Computed values

[r2SCAN] NaMg4AlP4 [C2/m]: calculated Kane energy E_P of the lowest direct interband transition = 0.00 eV
[r2SCAN+rVV10] Pt2RbS3 [R-3m, rhombohedral]: calculated Kane energy E_P of the lowest direct interband transition = 0.28 eV, calculated offset of the absorption edge above E_g = 0.06 eV
[r2SCAN+rVV10] CaRbSb [P4/nmm, tetragonal]: calculated Kane energy E_P of the lowest direct interband transition = 0.72 eV, calculated offset of the absorption edge above E_g = 0.12 eV
[r2SCAN] Au2S (digold sulfide) [Pn-3m, cubic]: calculated Kane energy E_P of the lowest direct interband transition = 7.87 eV
[r2SCAN] MgIn2Se4 (magnesium indium selenide) [P2_1/m, monoclinic], gap: HSE06, wavelength: 1550, thickness: 500: calculated Kane energy E_P of the lowest direct interband transition = 2.75 eV
[r2SCAN] SnGaBaH [P-3m1, trigonal]: calculated Kane energy E_P of the lowest direct interband transition = 13.38 eV
[r2SCAN+rVV10] Cs2Te3 [Cmc2_1, orthorhombic]: calculated Kane energy E_P of the lowest direct interband transition = 1.17 eV
[r2SCAN] Sr2AsBr [R-3m]: calculated Kane energy E_P of the lowest direct interband transition = 2.29 eV, calculated offset of the absorption edge above E_g = 0.11 eV
[r2SCAN+rVV10] NbO(PO4) [P4/n]: calculated Kane energy E_P of the lowest direct interband transition = 0.07 eV
[r2SCAN+rVV10] Hg3SnF6 [P-1]: calculated Kane energy E_P of the lowest direct interband transition = 2.18 eV
[r2SCAN+rVV10] Pt3Pd4Na2S8 [Immm, orthorhombic], gap: HSE06, wavelength: 2000, thickness: 500: calculated Kane energy E_P of the lowest direct interband transition = 0.00 eV
[r2SCAN+rVV10] K2Te3 [Immm]: calculated Kane energy E_P of the lowest direct interband transition = 0.00 eV
[r2SCAN] CuAlTe2 (copper aluminium ditelluride) [I-42d, tetragonal], gap: HSE06, wavelength: 800, thickness: 500: calculated Kane energy E_P of the lowest direct interband transition = 3.05 eV